Calculated properties

At the DD-RSH-CAM level, O vacancy in Ta2Mo2O11 (R-3m) (site 18h at 0.16 0.84 0.08) (remark: further charges may be stable) shows an E(2+/+) - E_VBM of 4.38 eV and an E_CBM - E(2+/+) of 1.07 eV. According to r2SCAN with spin–orbit coupling, conduction electrons in RhSeF (P3m1, trigonal) (remark: The undoped crystal's own electrons and holes change the coefficient by 10 μV/K or more up to 10¹⁸ per cm³ at 900 K, and the second set's often at heavier doping and lower temperature too. Those values hang on the gap, and on giving electrons and holes the same relaxation time. r2SCAN usually makes a gap too narrow. HSE06 gives these bands a gap of 1.67 eV) has a largest ratio of power factor to scattering time at 300 K of 11 ×10¹⁰ W/(m K² s), a largest ratio of power factor to scattering time at 600 K of 44 ×10¹⁰ W/(m K² s) and a largest ratio of power factor to scattering time at 900 K of 80 ×10¹⁰ W/(m K² s). At the r2SCAN shifted to the HSE06 gap with spin–orbit coupling level, K2Pb(SeO3)2 (R-3m, rhombohedral) shows an absorption threshold for vertical transitions at α = 1 μm⁻¹ of 4.48 eV, a calculated E_onset − E_g of 0.44 eV, an absorption threshold for vertical transitions at α = 10 μm⁻¹ of 4.48 eV, an α at 589 nm (direct transitions only) of 0.00 per μm and an ideal solar cell efficiency for a 0.5 μm thick absorber with direct absorption only of 0.0 %. According to r²SCAN, Sr2Pd3GeSb4 (P-4m2, tetragonal) has a Drude plasma frequency of 3.59 eV, a root mean square (RMS) electron velocity on the Fermi surface of 5.94 ×10⁵ m/s, a ρ·λ of 24.8 ×10⁻¹⁶ Ω m², a ħω_p,min of 1.67 eV, a maximum plasma energy ħω_p of 4.23 eV and a resistivity–mean free path product along the best axis of 18.2 ×10⁻¹⁶ Ω m².